Calculated properties

compound, symmetry, case, method, remark, result
YPSe3, "Pna2_1, #33", -, r²SCAN+rVV10, -, D_calc 4.74 g/cc; E_hull (compound itself excluded from the hull) 79 meV per atom; E_coh per atom 4.27 eV per atom
Mg3TiPd4SbTe3, "P-43m, #215", -, DFT (r2SCAN), -, D_calc 6.88 g/cc; E_hull (compound itself excluded from the hull) 158 meV per atom; E_coh per atom 3.63 eV per atom
amorphous Zr70B18Si12, -, -, DFT (r2SCAN), a learned potential made the glass, material density 6.031 g/cc; mean coordination number ⟨r⟩ 11.54; average bond length 2.989 Å; E_form -0.311 eV per atom
VFeAs2, Pbcn, -, DFT (r2SCAN), -, D_calc 7.03 g/cc; E_hull (compound itself excluded from the hull) 21 meV per atom; E_coh per atom 4.13 eV per atom; total DOS at the Fermi energy 0.39 per eV per atom
Ni7B, "C2/m, #12", -, DFT (r2SCAN), -, D_calc 8.87 g/cc; E_hull (compound itself excluded from the hull) 37 meV per atom; E_coh per atom 4.93 eV per atom; total DOS at the Fermi energy 0.93 per eV per atom
ordered ZrTaTe0.25Se0.75, "I4mm, #107", -, r²SCAN+D3(BJ), -, D_calc 9.668 g/cc; mean nearest-neighbour (NN) spacing 2.757 Å; cell length a 5.015 Å; lattice constant c 19.85 Å; average first-shell bond length around the Zr site 3.093 Å
Li7Ga3C18, "P3m1, #156", -, r²SCAN+rVV10, -, D_calc 2.79 g/cc; E_hull (compound itself excluded from the hull) 22 meV per atom; E_coh per atom 5.78 eV per atom; total DOS at the Fermi energy 0.18 per eV per atom
Ti6NbRh5, Immm, -, DFT (r2SCAN), -, D_calc 8.27 g/cc; E_hull (compound itself excluded from the hull) -16 meV per atom; E_coh per atom 5.87 eV per atom; total DOS at the Fermi energy 0.59 per eV per atom
GaTa4Se9, "P3m1, #156", -, r²SCAN+D4, -, D_calc 5.99 g/cc; total DOS at the Fermi energy 0.45 per eV per atom
NdSiO, "C2/m, #12", -, DFT (PBEsol), not the ground state, D_calc 5.743 g/cc; mean nearest-neighbour (NN) spacing 2.324 Å; cell length a 6.650 Å; lattice parameter b 3.840 Å; lattice constant c 8.812 Å; cell angle beta (conventional cell) 104.5 deg
amorphous In54Ga36W10 oxide, -, -, r²SCAN+rVV10, a learned potential made the glass, material density 6.406 g/cc; modulus of elasticity 104.599 GPa; average cation CN 5.264; average bond length 2.044 Å; E_form -1.927 eV per atom
Y2TeS2, "Immm, #71", -, r²SCAN+rVV10, -, D_calc 4.11 g/cc; E_hull (compound itself excluded from the hull) 15 meV per atom; E_coh per atom 5.63 eV per atom
ScMgB4, Cmmm, -, DFT (r2SCAN), -, D_calc 3.13 g/cc; E_coh per atom 5.51 eV per atom; total DOS at the Fermi energy 0.14 per eV per atom
Y2ZrGeTe6, "P-1, #2", -, r²SCAN+rVV10, -, D_calc 5.57 g/cc; E_hull (compound itself excluded from the hull) 40 meV per atom; E_coh per atom 4.52 eV per atom
NiPtZn6, "P4/nmm, #129", "(2,2) superlattice", DFT (r2SCAN), -, D_calc 10.07 g/cc; mean nearest-neighbour (NN) spacing 2.611 Å; cell length a 3.692 Å; lattice constant c 15.64 Å; mean nearest-neighbour (NN) distance of nickel for a coordination number of 12 2.625 Å; mean nearest-neighbour (NN) distance of platinum for a coordination number of 12 2.702 Å
NiSi9, "Cmcm, #63", -, DFT (r2SCAN), -, D_calc 2.75 g/cc; E_hull (compound itself excluded from the hull) 85 meV per atom; E_coh per atom 4.69 eV per atom; total DOS at the Fermi energy 0.13 per eV per atom
TaCu2In, "P4/mmm, #123", -, DFT (PBEsol), -, D_calc 11.55 g/cc; mean nearest-neighbour (NN) spacing 2.722 Å; cell length a 2.908 Å; lattice constant c 7.187 Å; mean distance between the copper site and the 9 closest atoms 2.751 Å
K2ZrO2(O2), P-1, -, DFT (r2SCAN), -, D_calc 3.30 g/cc; E_hull (compound itself excluded from the hull) 40 meV per atom; E_coh per atom 4.99 eV per atom
Ba2BiSbS5, "Cmc2_1, #36", -, r²SCAN+rVV10, -, D_calc 5.07 g/cc
a-Si0.86Y0.14O1.68N0.17, -, -, a learned potential, -, mass density ρ_m 2.701 g/cc; atomic number density 70.390 atoms/nm³; average cation coordination 4.274
SrCaSn, "Pnma, #62", -, DFT (r2SCAN), -, D_calc 3.90 g/cc; E_hull (compound itself excluded from the hull) -36 meV per atom; E_coh per atom 3.19 eV per atom
AgMnSbO4F2, P-1, -, r²SCAN+U+rVV10, -, D_calc 6.15 g/cc; E_hull (compound itself excluded from the hull) -4 meV per atom
Ca4La4IrRu, "I4/mmm, #139", -, DFT (r2SCAN), -, D_calc 4.580 g/cc; mean nearest-neighbour (NN) spacing 3.026 Å; cell length a 7.862 Å; lattice constant c 11.84 Å; mean nearest-neighbour (NN) distance of ruthenium for a coordination number of 6 2.824 Å; mean nearest-neighbour (NN) distance of iridium for a coordination number of 6 2.856 Å
Nb3Te2, "I4/mmm, #139", -, r²SCAN+rVV10, -, D_calc 7.84 g/cc; E_hull (compound itself excluded from the hull) -1 meV per atom; E_coh per atom 5.44 eV per atom; total DOS at the Fermi energy 0.51 per eV per atom